Crystal, Space group, Theory, Remark, Bulk modulus [GPa], observed
NiPd3Si4, P21/m, r²SCAN, -, 167, -
NiGaCrO4, P4122, r²SCAN+U, -, 214, -
Lu3Ni5O12, Ia-3d, r²SCAN+U, -, 173, -
AlAs, -, optB86b-vdW, -, 70, bulk modulus = 74 GPa (zincblende)
ThOSe, P4/nmm, r²SCAN, -, 125, -
ZrV(PO4)2, C2/m, r²SCAN+U, -, 94, -
La4Ru, I41/amd, r²SCAN, -, 31, -
C12H12N2O3S, P-1, r²SCAN+rVV10, -, 14, -
AgGe2SiP4, Fmm2, r²SCAN, -, 75, -
Ca2InGa, P4/mmm, r²SCAN, -, 40, -
AuSnBi, Cm, PET-OMat-S (machine-learned potential), doubtful, 71, -
Ni3PtAl4, P4/mmm, r²SCAN, -, 183, -